Computed values

With DFT-PBEsol, we obtain for SrPd2As2 in I4/mmm a formation energy of -0.80 eV per atom.

With DFT-HSE06, we obtain for K2InI5 in C2 a formation energy of -1.20 eV per atom.

With DFT-r2SCAN, we obtain for Ga2AlAsS3 in Cm a formation energy of -0.83 eV per atom.

With r²SCAN+U, we obtain for Co₂Sc₃AlO₈ in P4₃32 a formation energy of -3.04 eV per atom.